Calculated properties

We ran DFT-PBEsol on AgF₂Li (Pmn2₁) and found that its conventional cell volume (Z = 2) is 100.6 Å³.
When δ-Al₃Pd₂ is calculated with DFT-PBEsol, the conventional cell volume (Z = 1) is 78.90 Å³.
When B2 IrLu is calculated with AM05, the conventional cell volume (2 atoms) is 36.34 Å³ and the volume per atom is 18.17 Å³.
We ran DFT-r2SCAN on Mn₆TaV₅ (Cmmm) and found that its conventional cell volume (24 atoms) is 323.3 Å³.
We ran MACE-MPA-0 (machine-learned potential) on SbNiO3 (R3c) (remark: not the ground state) and found that its conventional cell volume (hexagonal axes) is 363.7 Å³ and its number of atoms in the cell is 30.
We ran DFT-r2SCAN on FeIn₁₂ (Im3̄) and found that its conventional cell volume (26 atoms) is 637.5 Å³.
We ran MACE-MPA-0 (machine-learned potential) on Al₂NiPt (Cm) and found that its conventional cell volume (8 atoms) is 109.7 Å³.
We ran DFT-r2SCAN on Ho2NiPt7 (I4/mmm) and found that its conventional cell volume (Z = 4) is 649.6 Å³.